HSE06 gives Ba2Ag5CmS6 (C2/m, #12) a calculated min. direct gap of 2.42 eV and a calculated SOC-corrected band gap of 2.25 eV.
r2SCAN+rVV10 predicts that Ba2MgBi2 (Ibam, #72) has a calculated min. direct gap of 0.84 eV and a calculated SOC-corrected band gap of 0.38 eV.
HSE06 predicts that K2PbCoO4 (I-4) has a calculated min. direct gap of 1.33 eV and a calculated SOC-corrected band gap of 1.12 eV.
r2SCAN+U gives Mn2TeO6 (Pbcm) a calculated min. direct gap of 0.58 eV and a calculated SOC-corrected band gap of 0.37 eV.
r2SCAN+rVV10 predicts that Rb2SrGeBr6 (P21/c, #14) has a calculated min. direct gap of 3.71 eV.
HSE06 predicts that C17H12ClN3O5 (P-1) has a calculated min. direct gap of 2.93 eV and a calculated SOC-corrected band gap of 2.93 eV.
HSE06 predicts that CsTm2Cu3Se5 (Cmcm, #63) (remark: 4f levels left out) has a calculated min. direct gap of 2.25 eV.
HSE06 gives LuBeCrO4 (Pnma) a calculated min. direct gap of 5.04 eV and a calculated SOC-corrected band gap of 5.02 eV.